Computed values

compound; symmetry; case; functional; remark; result
orthorhombic Mg5Se4S; Immm; sulfur-site vacancy (VS); r2SCAN with HSE06 band edges; further charges may be stable; spectral width of the emission at room temperature (h⁺ capture, initial q = +1) 0.48 eV
monoclinic Ag2Ga2Te3Se; C2; gallium-on-silver antisite (GaAg); r2SCAN+rVV10 with HSE06 band edges; further charges may be stable; spectral width of the emission at room temperature (h⁺ capture, initial q = +1) 0.33 eV
CdBeSe2; Pna21; Cd vacancy; r2SCAN with HSE06 band edges; -; FWHM at room temperature of the luminescence from electron capture by a centre of charge -1 0.34 eV
tetragonal CdBeTe2; I-42d; tellurium-site vacancy (VTe); r2SCAN+rVV10 with HSE06 band edges; further charges may be stable; FWHM at room temperature of the luminescence from electron capture by a centre of charge +2 0.50 eV
rhombohedral perovskite LaGaO3; -; gallium-site nickel (NiGa); r2SCAN with HSE06 band edges; further charges may be stable; FWHM at room temperature of the luminescence from electron capture by a centre of charge 0 0.68 eV
baddeleyite-type TaON; -; tantalum-site erbium (ErTa); r2SCAN with HSE06 band edges; -; FWHM at room temperature of the luminescence from electron capture by a centre of charge +2 0.59 eV
rhombohedral Ca8AsP3I4; R-3m; calcium-site vacancy (VCa), multiplicity 6, Wyckoff letter c, fractional position 0, 0, 0.27; r2SCAN+rVV10 with HSE06 band edges; -; FWHM at room temperature of the luminescence from electron capture by a centre of charge -1 0.33 eV
cubic InAl3As4; P-43m; indium-site vanadium; HSE06; -; spectral width of the emission at room temperature (h⁺ capture, initial q = -1) 0.24 eV